Simulation summary

## cobalt gallium titanium oxide (CoGa2TiO6) in No. 146
r²SCAN+U results
energy above hull: 63 meV/atom
density: 5.68 g/cm³

## rubidium ytterbium iodide (RbYbI3) in No. 62
r²SCAN+rVV10 results
energy above hull: 0.0 meV/atom
cohesive energy: 3.24 eV/atom
density: 5.27 g/cm³
formation energy with spin-orbit coupling: -1.714 eV/atom

## AcBaBrO2 in No. 107
r²SCAN+rVV10 results
energy above hull: 35 meV/atom
cohesive energy: 5.82 eV/atom
density: 6.41 g/cm³
formation energy with spin-orbit coupling: -3.166 eV/atom

## Hf2N2O in No. 12
r²SCAN results
energy above hull: 78 meV/atom
cohesive energy: 7.42 eV/atom
density: 9.88 g/cm³
formation energy with spin-orbit coupling: -2.389 eV/atom

## C22H12S4 in P-1
r²SCAN+rVV10 results
energy above hull: 175 meV/atom
cohesive energy: 5.45 eV/atom
density: 1.65 g/cm³

## potassium palladium uranium telluride (K2Pd2UTe4) in No. 12
r²SCAN+rVV10 results
energy above hull: 41 meV/atom
cohesive energy: 3.87 eV/atom
density: 6.47 g/cm³
formation energy with spin-orbit coupling: -0.894 eV/atom

## Mo2O15P4 in No. 14
r²SCAN+U results
energy above hull: 0.0 meV/atom
density: 3.13 g/cm³

## lithium plutonium oxide (Li5PuO5) in No. 12
r²SCAN+U results
energy above hull: 18 meV/atom
density: 4.95 g/cm³